Calculated properties

* Na4VS4 (I-42m): r²SCAN+rVV10 shifted to the HSE06 gap n_⊥c (λ = 589 nm) 2.03, RI at 589 nm (along c) 2.08
* rhombohedral MgGe₃Te₄ (R3m), temperature: 600, bands: hse06, carriers: holes, doping: 19: strained cells' levels (r²SCAN, without spin-orbit coupling) hole deformation potential Ξ_h 2.1 eV
* orthorhombic CsTiI₂Cl (Cmcm): r²SCAN+U+rVV10 d_NN(Ti–Cl) 2.52 Å, d_NN(Ti–I) 2.94 Å, d_NN(Cs–I) 3.85 Å
* monoclinic La₂Ta₂O₇F₂ (C2/m): DFT (r2SCAN) elastic constant C44 53.9 GPa, elastic constant C55 27.7 GPa, elastic constant C66 56.7 GPa, elastic constant C15 -21.1 GPa, elastic constant C25 -9.6 GPa, elastic constant C35 -30.2 GPa
* spinel Y₂ZnS₄, at 600 K: DFT (r2SCAN) median phonon mean free path for heat conduction 61 nm, median phonon group velocity (heat-carrying modes) 2.7 km s⁻¹, median relaxation time of heat-carrying phonons 21 ps
* tetragonal TiW₆Cr (P4/mmm): DFT (r2SCAN) absorption cross section per particle volume (C_abs/V) for a small sphere immersed in water, 400 to 700 nm 11 μm²/μm³, absorption cross section per particle volume (C_abs/V) for a small sphere immersed in water, 700 to 1350 nm 4.0 μm²/μm³
* tetragonal Y₂Ni₃AuSn₄ (P4̄m2): DFT (r2SCAN) mean ε2 over 800–2500 nm (interband only, no Drude term) 26
* C7H7ClCuN (P21/c): r²SCAN+rVV10 d_NN(H–C) 1.08 Å, d_NN(N–C) 1.34 Å, minimum C–C interatomic distance 1.38 Å, d_NN(N–Cu) 1.97 Å, d_NN(Cu–Cl) 2.24 Å
* monoclinic K₃La₂ErSe₆ (C2/m): r²SCAN+rVV10 shifted to the HSE06 gap zero-frequency electronic refractive index 2.25, ε_inf 5.08, n at 589 nm 2.40, birefringence in the long-wavelength limit 0.128, 589 nm birefringence 0.172, Abbe number V_d 11
* tetragonal CuGa₃As₂Te₂ (P4̄m2): DFT (r2SCAN) V/N 25 A^3/atom
* Ta2Sn (I4/mmm): HSE12s theoretical energy band gap 0.0 eV
* orthorhombic La₄Sb₃O₄ (Amm2): r²SCAN+rVV10 incompressibility 74 GPa
* monoclinic Y(SeO₃)F (P2₁/m), (001) face, O-terminated, with Se beneath: DFT (r2SCAN) E_SS − E_V (filled surface states) 0.77 eV, directionally averaged tensile surface stress 1.3 N/m
* rhombohedral Ag₂PbSnCl₆ (R3), Ag-site Zn (site 2 of 2), 25% Zn: DD-PBE0 (remark: doubtful) net spin magnetic moment per cell 0.500 μ_B, maximum spin magnetic moment on a single atom 0.075 μ_B
* cubic strontium peroxide (Pa3̄): r²SCAN+D4 theoretical energy band gap 3.6 eV
* MnIr4CuGa2 (P4/mmm): r²SCAN + spin-orbit coupling magnetic anisotropy energy density 0.23 MJ/m³, magnetic anisotropy ΔE 0.15 meV per magnetic atom
* trigonal AgCuSnF₆ (P3̄1c): DFT (r2SCAN) D(E_F) 0.29 per eV per atom
* monoclinic AuSb₃S (P2₁/m): r²SCAN+rVV10 V_zz(S) -7.26 ×10²¹ V/m², η of the EFG at S 0.44, size of the S NMR quadrupolar coupling C_Q 12.2 MHz, highest S NQR frequency 6.29 MHz
* tetragonal LuCr₄Al₈ (I4/mmm), (110) face, terminated by 2 Cr, with 2 Al beneath and, on the other side, terminated by 2 Al, with 2 Al and LuCr₂ beneath: DFT (r2SCAN) average surface energy of the two slab faces 1.77 J/m², mean direction-averaged surface stress (tensile positive) 1.4 N/m
* monoclinic SnI₂O₆F₂ (P2₁), at 300 K: r²SCAN+rVV10 median heat-carrier speed in the most thermally conductive direction 1.8 km s⁻¹, median lifetime of heat-carrying phonons along the direction of highest thermal conductivity 8.6 ps
* tetragonal RaLaMgRuO₆ (I4̄): DFT (r2SCAN) V_zz(Ra) -11.9 ×10²¹ V/m², η of the EFG at Ra 0.11, V_zz(La) -10.9 ×10²¹ V/m², η of the EFG at La 0.02, size of the La NMR quadrupolar coupling C_Q 54.5 MHz, highest La NQR frequency 11.7 MHz
* orthorhombic MgCu₅Ga₇ (Imm2): DFT (r2SCAN) V/N 15 A^3/atom
* tetragonal Ta₅Ge₃ (I4/mcm): DFT (r2SCAN) average on-site force constant of Ta 214 N/m, average on-site force constant of Ge 197 N/m
* tetragonal Ca₃Hg₂In (P4/mmm): DFT (r2SCAN) formation enthalpy -0.6 eV atom⁻¹
* tetragonal Sr₂Cu₂ZnO₂S₂ (I4/mmm), (100) face, 4.0 Å film: hybrid DFT (HSE06) theoretical smallest valence-to-conduction band gap at the same k-point 1.104 eV
* cubic zinc selenide, Se self-interstitial: hybrid DFT (HSE06) photoluminescence linewidth at 300 K for recombination of a conduction-band electron with the defect in charge state +1 0.31 eV
* TiNi2Pd3 (Cmmm): DFT (r2SCAN) absorption cross section per particle volume (C_abs/V) for a small sphere immersed in water, 400 to 700 nm 10 μm²/μm³, absorption cross section per particle volume (C_abs/V) for a small sphere immersed in water, 700 to 1350 nm 3.4 μm²/μm³
* monoclinic barium stannate (P2₁/c): DFT (r2SCAN) V_zz(Ba) 8.35 ×10²¹ V/m², η of the EFG at Ba 0.91, size of the Ba NMR quadrupolar coupling C_Q 47.7 MHz, highest Ba NQR frequency 26.9 MHz, V_zz(Sn) -15.5 ×10²¹ V/m², η of the EFG at Sn 0.91
* CuTaS2 (P63mc): DFT (r2SCAN) size of the Ta NMR quadrupolar coupling C_Q 488 MHz, highest Ta NQR frequency 105 MHz
* cubic PbCrO₃ (Pm3̄m): r²SCAN+U plasma frequency 2.65 eV, root-mean-square Fermi velocity 2.39 ×10⁵ m/s, ρ·λ 19.4 ×10⁻¹⁶ Ω m², transport spin polarization 100 %
* Ag3BiTe4 (I4/mmm), on the lattice of In3BiTe4: DFT (r2SCAN) (remark: doubtful) D(E) averaged from about 0.2 eV below to about 0.2 eV above E_F 0.710 states/eV per atom
* tetragonal Na₅Pr₄Ge₄O₁₆F (I4̄): DFT (r2SCAN) (remark: signs depend on the cell's orientation) EO coefficient r63 0.71 pm/V, EO coefficient r13 -0.25 pm/V, EO coefficient r51 0.25 pm/V, EO coefficient r41 0.22 pm/V